With rVV10, we obtain for C9H11NS3 (P1) a unit cell volume of 268.3 Å³ and a number of formula units Z of 1.
Calculations on orthorhombic NbTa2MoC4 (#35) with DFT (PBEsol) yield a cell volume (16 atoms) of 177.2 Å³ and a volume per atom of 11.08 Å³.
With r²SCAN+D3, we obtain for triclinic WOF4 (#2) (remark: D3 may have made this false) a volume of the conventional unit cell (Z = 4) of 335.3 Å³.
Calculations on L12 Ni3Fe with r2SCAN meta-GGA yield a volume of the conventional unit cell of 43.60 Å³ and a number of formula units Z of 1.
Calculations on tetragonal CdIn2GeN4 (#121) with HSE06+D3 yield a volume of the unit cell of 221.9 Å³, a number of atoms in the cell of 16 and a volume per atom of 13.87 Å³.
Calculations on trigonal B2AlAsSb2 (#156) with DFT (PBEsol) yield a cell volume V (Z = 1) of 117.2 Å³.
With r²SCAN+rVV10, we obtain for Ir5Co3 (P4/mmm) a volume of the conventional unit cell (Z = 1) of 103.4 Å³.
With r2SCAN meta-GGA, we obtain for tetragonal ordered Ba0.0625Sr0.1875Ca0.75 (#123) a unit cell volume (16 atoms) of 750.2 Å³.
Calculations on tetragonal ordered In0.5Al0.5Sn (#123) with DFT-LDA yield a cell volume (4 atoms) of 94.62 Å³.
With r²SCAN+D4, we obtain for Ba4Cu3Ge20 clathrate a unit cell volume (Z = 2) of 1206 Å³.
With MACE-MPA-0 (machine-learned potential), we obtain for α-PbO2-type SnO2 (#60) a unit cell volume (Z = 4) of 147.4 Å³.
With r2SCAN meta-GGA, we obtain for Sr4ZnO5 (Pmn21) a unit cell volume of 1287 Å³, a number of formula units Z of 8 and a volume per atom of 16.09 Å³.